Simulation summary

1. Ruddlesden-Popper Ca₄Ti₃O₁₀: r2SCAN meta-GGA energy of formation -3.42 eV per atom [measured: formation enthalpy = -5664.7 kJ/mol (298 K)]
2. Rb₂Ni(SO₄)₂·6H₂O (#14): r2SCAN+U energy of formation -1.43 eV per atom